formula & space group & functional & remark & result \\
\hline
rhombohedral Rb$_{6}$CaCl$_{8}$ & R$\bar{3}$ & r2SCAN+rVV10 & - & unit cell volume (hexagonal axes, Z = 3) 1456 Å³ \\
orthorhombic Ca$_{2}$MnCo$_{3}$Si$_{4}$ & C222 & r2SCAN meta-GGA & - & volume of the conventional unit cell 304.8 Å³; number of formula units Z 2 \\
columbite-type MgNb$_{2}$O$_{6}$ & - & r2SCAN meta-GGA & - & cell volume (36 atoms) 408.6 Å³ \\
KTiON & P4/nmm & r2SCAN meta-GGA & - & unit-cell volume (8 atoms) 118.5 Å³ \\
alpha-GaGeTe & - & r2SCAN+rVV10 & - & cell volume V (hexagonal axes, 18 atoms) 498.1 Å³ \\
monoclinic SnSe & P2$_{1}$/m & rVV10 & - & unit cell volume 114.0 Å³; number of formula units Z 2 \\
monoclinic Pb$_{2}$Sn$_{4}$S$_{3}$Se$_{3}$ & P2/m & DFT (PBE) & - & unit-cell volume 330.1 Å³; number of formula units Z 1; volume per atom 27.51 Å³ \\
rhombohedral MgZn$_{4}$S$_{4}$Se & R3m & DFT (PBEsol) & - & cell volume (hexagonal axes, 30 atoms) 631.0 Å³; volume per atom 21.03 Å³ \\
tetragonal WMoAgAl$_{5}$ & P4/mmm & optB88-vdW & - & unit cell volume (Z = 1) 125.9 Å³ \\
tetragonal AgCdAsO$_{4}$ & I$\bar{4}$ & HSE06 hybrid DFT & - & volume of the conventional unit cell 240.8 Å³; number of formula units Z 2 \\
orthorhombic ordered Ba$_{0.75}$Sr$_{0.25}$O & Cmmm & r2SCAN meta-GGA & - & unit cell volume 324.2 Å³; number of atoms in the cell 16 \\
tetragonal HfPt$_{5}$Zn$_{2}$ & I4/mmm & r2SCAN meta-GGA & - & unit cell volume (16 atoms) 242.6 Å³ \\
Co2NiAgAl4 & Cmmm & DFT (PBEsol) & - & volume of the conventional unit cell 200.3 Å³; number of formula units Z 2 \\
orthorhombic Sn$_{3}$CGe$_{2}$ & F222 & PET-OMAD-S (machine-learned potential) & - & cell volume (Z = 4) 570.2 Å³ \\
cubic CsBaAu$_{3}$ & Pm$\bar{3}$m & r2SCAN+rVV10 & - & unit-cell volume 224.3 Å³; number of formula units Z 1; volume per atom 44.86 Å³ \\
cubic Pd & Fm$\bar{3}$m & rVV10 & - & unit cell volume (4 atoms) 63.06 Å³; volume per atom 15.76 Å³ \\
SiTe & C2/m & r2SCAN+rVV10 & - & volume of the conventional unit cell 248.5 Å³; number of formula units Z 4 \\
HfTaC2 & R-3m & PET-OMAD-S (machine-learned potential) & - & unit cell volume (hexagonal axes, Z = 3) 138.0 Å³ \\
monoclinic Ge$_{2}$Si$_{3}$Se$_{5}$ & C2/m & r2SCAN+rVV10 & - & unit cell volume 1068 Å³; number of formula units Z 4; volume per atom 26.71 Å³ \\
tetragonal HgGaAlS$_{4}$ & I$\bar{4}$ & r2SCAN meta-GGA & - & unit cell volume 319.2 Å³; number of formula units Z 2 \\
GaY2N3 & P3m1 & DFT (PBE) & - & unit cell volume 194.4 Å³; number of formula units Z 2 \\
monoclinic Rb$_{2}$CeSb$_{2}$O$_{6}$ & C2/m & r2SCAN+rVV10 & - & cell volume (Z = 2) 477.4 Å³ \\
monoclinic NaLa$_{2}$TaO$_{6}$ & P2$_{1}$/c & HSE06 hybrid DFT & - & unit cell volume 278.6 Å³; number of formula units Z 2; volume per atom 13.93 Å³ \\
zinc-blende HgSe & F-43m & PET-OMAD-S (machine-learned potential) & - & cell volume (8 atoms) 230.7 Å³; volume per atom 28.84 Å³ \\
orthorhombic ScGe & Cmcm & r2SCAN meta-GGA & - & unit cell volume (8 atoms) 152.5 Å³; volume per atom 19.06 Å³ \\
La3LuCo4Sn2 & Amm2 & r2SCAN meta-GGA & doubtful: it relaxed to a cell whose proportions differ from the given one's by over 8% & volume of the unit cell (20 atoms) 446.5 Å³ \\
monoclinic TaPtTe$_{3}$ & P2$_{1}$/m & r2SCAN+rVV10 & - & volume of the unit cell (Z = 2) 266.2 Å³ \\
wurtzite GaSb & - & HSE06 hybrid DFT & - & unit cell volume 115.5 Å³; number of formula units Z 2 \\
HfCo2Si2 & I4/mmm & PET-OMat-S (machine-learned potential) & - & unit-cell volume 133.6 Å³; number of formula units Z 2 \\
monoclinic Ge$_{3}$Te$_{4}$ & C2/m & r2SCAN meta-GGA & - & cell volume 395.7 Å³; number of formula units Z 2; volume per atom 28.27 Å³ \\
CoAl5 & P4/mmm & DFT (PBEsol) & - & unit cell volume (6 atoms) 87.50 Å³ \\
orthorhombic Rb$_{2}$CuAs & Cmcm & r2SCAN+rVV10 & - & conventional cell volume (Z = 4) 483.0 Å³ \\